Calculated properties

At the r²SCAN level, Bi_Sb in rock-salt cerium antimonide (substituted fraction x = 1/16) shows an average DOS within approximately ±0.4 eV of the Fermi level of 0.835 states/eV per atom, a spin polarization around the Fermi energy of 83.80 %, a cell spin magnetic moment of 15.32 μ_B and a largest local spin magnetic moment μ_spin of 0.920 μ_B. At the r²SCAN level, intermetallic TaCo2 (Fd-3m) shows an average DOS within approximately ±0.4 eV of the Fermi level of 0.995 states/eV per atom, a spin polarization around the Fermi energy of 0.40 % and a largest local spin magnetic moment μ_spin of 1.438 μ_B. According to r²SCAN, ordered Hf0.5Ti2.5N2 (P-1) has an average DOS within approximately ±0.4 eV of the Fermi level of 0.515 states/eV per atom. At the HSE level, Ba2Au5As3 (barium gold arsenide) (C222) shows an average DOS within approximately ±0.4 eV of the Fermi level of 0.262 states/eV per atom. According to r²SCAN, intermetallic Ba2Mg6Ga3 (P31m) has an average DOS within approximately ±0.4 eV of the Fermi level of 0.635 states/eV per atom. At the PBEsol+SOC level, FeIr3 (Pm-3m) (+1.6% uniaxial strain along [001], other dimensions held) shows an average DOS within approximately ±0.4 eV of the Fermi level of 1.103 states/eV per atom, a largest local spin magnetic moment μ_spin of 2.328 μ_B and a maximum absolute local orbital moment of 0.111 μ_B. At the GGA-PBEsol level, Ti2Pt2NiCuZn2 (P-4m2) shows an average DOS within approximately ±0.4 eV of the Fermi level of 0.714 states/eV per atom. At the GGA-PBEsol level, intermetallic Cu9Ni2Au (P4/mmm) (at the lattice parameters of Pd9Ni2Au) shows an average DOS within approximately ±0.4 eV of the Fermi level of 0.723 states/eV per atom.